Calculated properties

AM05 gives cubic Ga12Mo (space group #204) a cell volume V (Z = 2) of 426.3 Å³ and a volume per atom of 16.39 Å³.

r2SCAN+rVV10 gives Ca2Ni3CuSnSi (space group P3m1) a cell volume of 146.5 Å³, a number of formula units Z of 1 and a volume per atom of 18.31 Å³.

LDA gives tetragonal Ag3Pd2 (space group #123) a conventional cell volume of 153.3 Å³ and a number of atoms in the cell of 10.

GGA-PBEsol predicts that cubic HgBaNaSb (space group #216) has a volume of the unit cell (Z = 4) of 496.0 Å³ and a volume per atom of 31.00 Å³.

r²SCAN gives cubic CdCa3F8 (space group #221) a unit-cell volume of 159.9 Å³, a number of atoms in the cell of 12 and a volume per atom of 13.33 Å³.

r2SCAN+rVV10 gives tetragonal ZnTl2I4 (space group #121) a volume of the unit cell (Z = 2) of 518.0 Å³ and a volume per atom of 37.00 Å³.

GFN1-xTB (tight binding) predicts that rhombohedral Al2In5P4As3 (space group #160) has a volume of the conventional unit cell (hexagonal axes) of 1051 Å³, a number of atoms in the cell of 42 and a volume per atom of 25.02 Å³.

GGA-PBE predicts that orthorhombic Cd2SSe (space group #31) has a cell volume V of 223.1 Å³ and a number of formula units Z of 2.

GGA-PBEsol gives rhombohedral CdGaInO4 (space group #160) a volume of the unit cell (hexagonal axes) of 268.7 Å³, a number of formula units Z of 3 and a volume per atom of 12.79 Å³.

r²SCAN predicts that orthorhombic Pt3Ge2 (space group #62) has a volume of the unit cell (40 atoms) of 644.4 Å³ and a volume per atom of 16.11 Å³.

r2SCAN+rVV10 gives monoclinic SnTl4S3 (space group #14) a unit cell volume of 881.0 Å³, a number of atoms in the cell of 32 and a volume per atom of 27.53 Å³.

r²SCAN predicts that TiVRuSn (space group F-43m) has a unit cell volume of 254.6 Å³, a number of formula units Z of 4 and a volume per atom of 15.91 Å³.

r²SCAN gives tetragonal ScPtO4 (space group #109) a unit-cell volume of 276.2 Å³ and a number of atoms in the cell of 24.

r2SCAN+D3 gives cubic Laves phase LaAl2 (space group Fd-3m) a cell volume of 528.2 Å³ and a number of atoms in the cell of 24.

GGA-PBE predicts that tetragonal CuZnO2 (space group #123) has a unit cell volume of 41.67 Å³ and a number of formula units Z of 1.

r²SCAN gives trigonal Al29In6P36H3 (space group #156) a conventional cell volume (74 atoms) of 1544 Å³.